CdMgSe2 (space group R-3m); PBEsol+D3(BJ); unit cell volume (hexagonal axes): 245.8 Å³; number of formula units Z: 3; volume per atom: 20.49 Å³
Ga3Rh2Mg2 (space group C2/m); PET-OMat-S (machine-learned potential); conventional cell volume (Z = 2): 239.7 Å³
Ca2CrSbO6 (space group C2/m); r2SCAN; unit cell volume (20 atoms): 230.4 Å³; volume per atom: 11.52 Å³
Zr4CN3 (space group Pm-3m); PBEsol; unit cell volume (Z = 1): 96.13 Å³
wurtzite GaSb (space group P63mc); r2SCAN; unit cell volume: 115.3 Å³; number of atoms in the cell: 4
ordered Si0.5Ge0.5 (space group Pm); PET-OMat-S (machine-learned potential); unit-cell volume (8 atoms): 175.6 Å³; volume per atom: 21.95 Å³
InAu4Si (space group C2); PBE; cell volume V (Z = 2): 237.1 Å³
Mg2ZrO4 (space group Pbam); SevenNet-l3i5 (machine-learned potential); unit cell volume (Z = 2): 166.4 Å³
GeN (space group P-1); r2SCAN; volume of the unit cell (64 atoms): 869.8 Å³
C4H7N3O (space group P21/c); r2SCAN+rVV10; cell volume: 504.6 Å³; number of formula units Z: 4
Al2InTi3 (space group P4/mmm); PBEsol; unit-cell volume (Z = 1): 99.89 Å³
Si3Ge2Sn (space group Imm2); PBEsol; conventional cell volume (Z = 2): 276.1 Å³
LiCuIn2Se4 (space group I-4); LDA; unit cell volume: 389.0 Å³; number of atoms in the cell: 16
Ga2V2Y (space group I4/mmm); r2SCAN+SOC; unit cell volume: 175.0 Å³; number of formula units Z: 2; volume per atom: 17.50 Å³
IrLa4PTe2 (space group P2/m); r2SCAN+rVV10; unit cell volume: 244.5 Å³; number of atoms in the cell: 8; volume per atom: 30.56 Å³
h-Fe3O4 (space group Cmcm); r2SCAN; conventional cell volume: 269.4 Å³; number of formula units Z: 4